| crystal | symmetry | functional | result |
|---|---|---|---|
| Er₃NiGe₂ | Pnma, orthorhombic | PBE | volume of the conventional unit cell 521.3 Å³; number of atoms in the cell 24 |
| Co₃PtNi₄ | P4/mmm, tetragonal | MACE-MPA-0 (machine-learned potential) | volume of the conventional unit cell (Z = 1) 93.67 Å³ |
| A15 Nb3Ge | Pm-3n | PBEsol | volume of the conventional unit cell 132.6 Å³; number of atoms in the cell 8; volume per atom 16.58 Å³ |
| GdBN2 | R-3c | r2SCAN | volume of the conventional unit cell (hexagonal axes, 72 atoms) 826.6 Å³; volume per atom 11.48 Å³ |
| Ti₆AgAl | P6̄m2, hexagonal | PBEsol | volume of the conventional unit cell (8 atoms) 130.8 Å³ |
| vulcanite copper monotelluride | - | MS2 | volume of the conventional unit cell (4 atoms) 90.68 Å³ |
| arsenic monosulfide | Fm3̄m, cubic | PBEsol | volume of the conventional unit cell 151.2 Å³; number of formula units Z 4; volume per atom 18.90 Å³ |
| Sn2Ge3Si3 | R3m | PBE | volume of the conventional unit cell (hexagonal axes, 24 atoms) 608.9 Å³ |
| K₂LiFe₃F₁₂ | C2/m, monoclinic | PBE+U | volume of the conventional unit cell (Z = 2) 566.6 Å³; volume per atom 15.74 Å³ |
| MgCdAgCu | F222 | PBEsol | volume of the conventional unit cell 263.6 Å³; number of atoms in the cell 16; volume per atom 16.48 Å³ |
| HfNb₂Mo₈ | C2/m, monoclinic | MACE-MPA-0 (machine-learned potential) | volume of the conventional unit cell (Z = 2) 364.8 Å³ |
| Rh | Fm-3m | LDA | volume of the conventional unit cell 53.15 Å³; number of atoms in the cell 4 |